Computed values

| compound | space group | theory | result |
|---|---|---|---|
| tetradymite-type Bi2SeTe2 | R-3m | PBEsol+D3 | unit cell volume (hexagonal axes, 15 atoms) 469.5 Å³; volume per atom 31.30 Å³ |
| Fe3CoPdCu | Amm2 | GGA-PBEsol | volume of the conventional unit cell (12 atoms) 141.3 Å³; volume per atom 11.77 Å³ |
| lanthanum pyrosilicate | C2/m | r²SCAN | unit-cell volume (22 atoms) 323.4 Å³; volume per atom 14.70 Å³ |
| MnSn2Zr6 | P-62m | r²SCAN | unit-cell volume 198.5 Å³; number of atoms in the cell 9 |
| Al2As2GaSb | P3m1 | PET-OMAD-S (machine-learned potential) | unit cell volume (6 atoms) 149.3 Å³; volume per atom 24.88 Å³ |
| IrPd2 | Cmmm | GGA-PBEsol | unit-cell volume 172.0 Å³; number of atoms in the cell 12; volume per atom 14.34 Å³ |
| Cu6MoS4Se4Sn | Imm2 | GGA-PBEsol | unit cell volume 655.0 Å³; number of formula units Z 2; volume per atom 20.47 Å³ |
| B4NaO8Sm | P2_12_12 | r2SCAN+rVV10 | cell volume V (28 atoms) 305.2 Å³; volume per atom 10.90 Å³ |